{"formula": "double perovskite MgLa2GeO6", "xc": "r2SCAN meta-GGA", "powder d [pm/V]": 0.00, "largest d with pump and harmonic polarised alike [pm/V]": 0.00}
{"formula": "La2YAu2", "sg": "P4/mbm", "xc": "r2SCAN meta-GGA", "bulk modulus [GPa]": 65}
{"formula": "WSrN3", "sg": "No. 1", "xc": "r2SCAN meta-GGA", "remark": "signs depend on the cell's orientation", "second-harmonic coefficient (d22) [pm/V]": 12.9, "second-harmonic coefficient (d11) [pm/V]": 9.18, "second-harmonic coefficient (d16) [pm/V]": 6.73, "second-harmonic coefficient (d23) [pm/V]": -2.72}
{"formula": "Hf4BiAsP2", "sg": "P-6m2", "case": "(11-20) surface, 9.3 Å film", "xc": "r2SCAN meta-GGA", "mean distance to the nearest neighbour [Å]": 2.561, "distance between the film's outermost nuclei [Å]": 8.602, "shortest distance between two atoms [Å]": 2.442}
{"formula": "AgTaS3", "sg": "Cmcm", "case": "interstitial Ta, in the growth that favours it most", "xc": "r²SCAN with HSE06 band edges", "remark": "further charges may be stable", "formation energy with Fermi level in mid gap [eV]": 3.57}
{"formula": "Zn3PtSr2", "sg": "No. 69", "xc": "r2SCAN meta-GGA", "shear modulus [GPa]": 17.8, "Young's modulus [GPa]": 47.5, "Poisson ratio": 0.34, "density [g/cm³]": 6.49, "hydrostatic bulk modulus [GPa]": 45.5, "universal anisotropy index": 0.23}
{"formula": "C16H20Cl2FeMnN6O2", "sg": "P-1", "xc": "r²SCAN+rVV10 shifted to the HSE06 gap", "refractive index at 589 nm (at 36° from c)": 1.64, "refractive index at 589 nm (at 33° from a)": 1.75, "refractive index at 589 nm (at 27° from b)": 1.80}
{"formula": "Rh2BiO5", "sg": "No. 62", "xc": "r2SCAN meta-GGA", "mean Bader charge (Bi) [e]": 2.05, "mean Bader charge (Rh) [e]": 1.49, "mean Bader charge (O) [e]": -1.00}
{"formula": "ZnIn2Se4", "sg": "P3m1", "case": "sheet, 2 layers", "xc": "r²SCAN+rVV10", "cleavage energy [J/m²]": 0.60}
{"formula": "RaSi4O9", "sg": "No. 150", "xc": "HSE06 hybrid DFT", "energy of formation [eV per atom]": -2.93}
{"formula": "BaAuZn2Sn", "sg": "I4mm", "xc": "SG4", "volume [Å³ per atom]": 23.3}
{"formula": "Ga3Nb5", "sg": "No. 140", "xc": "r2SCAN meta-GGA", "shear modulus [GPa]": 84.4, "Young's modulus [GPa]": 218, "Poisson ratio": 0.29, "density [g/cm³]": 8.32, "hydrostatic bulk modulus [GPa]": 176, "universal anisotropy index": 0.59}
{"formula": "RhMnKCl6", "sg": "No. 149", "xc": "r²SCAN+U+rVV10", "mean Bader charge (K) [e]": 0.88, "mean Bader charge (Mn) [e]": 1.45, "mean Bader charge (Rh) [e]": 1.04, "mean Bader charge (Cl) [e]": -0.56}
{"formula": "BiSbTe2S", "sg": "P2/m", "xc": "DFT-LDA", "volume [Å³ per atom]": 29.0}
{"formula": "Mn6O11F", "sg": "No. 5", "xc": "r²SCAN+U", "largest spin moment within a sphere [μB]": 2.78}
{"formula": "CrFeNi", "sg": "I4mm", "xc": "r2SCAN meta-GGA", "energy of formation [eV per atom]": 0.14}